Calculated properties

hexagonal close-packed Y
functional: PW91
DOS within ~0.2 eV of E$_{F}$: 1.951 states/eV per atom
average Fermi velocity: 2.579 10⁵ m/s

intermetallic NbTaMo$_{2}$ in Fm$\bar{3}$m, No. 225, same cell size and shape as NbWMo$_{2}$
functional: DFT-PBEsol
DOS within ~0.2 eV of E$_{F}$: 0.565 states/eV per atom
isotropically averaged Drude plasma energy: 8.514 eV
ρ × λ (directional average): 6.275 10⁻¹⁶ Ω m²